Calculated properties

HSE06 hybrid DFT predicts that NaPrO2 [I41/amd] (remark: 4f levels left out) has a computed band gap of 4.86 eV.

HSE06 hybrid DFT gives zinc silicate-V [Imma] a computed band gap of 4.22 eV. Measurements on Zn2SiO4 (willemite, R-3) find a band gap of 5.4 eV.